First-principles data

According to SevenNet-0 (machine-learned potential), BiZn2Sr2AsF2 in #74 has a unit cell volume of 704.9 Å³ and a number of atoms in the cell of 32. According to PET-OMAD-S (machine-learned potential), RbK5S6 in #38 has a unit cell volume (Z = 2) of 725.8 Å³. At the r2SCAN+rVV10 level, Bi2LaO4I in #123 shows a unit cell volume (8 atoms) of 154.2 Å³. According to SevenNet-0 (machine-learned potential), Ga2Sr in #141 has a unit cell volume of 314.1 Å³ and a number of formula units Z of 4. At the SevenNet-l3i5 (machine-learned potential) level, MgCd2Hg2Te5 in C2/m shows a unit cell volume of 578.7 Å³ and a number of formula units Z of 2. At the r2SCAN level, YTm6S8 in #225 shows a unit cell volume (60 atoms) of 1267 Å³ and a volume per atom of 21.12 Å³. At the PET-OMat-S (machine-learned potential) level, Cu4Pd in #12 shows a unit cell volume of 125.8 Å³, a number of formula units Z of 2 and a volume per atom of 12.58 Å³. At the PBEsol level, MgAu in #166 shows a unit cell volume (hexagonal axes) of 103.7 Å³ and a number of formula units Z of 3.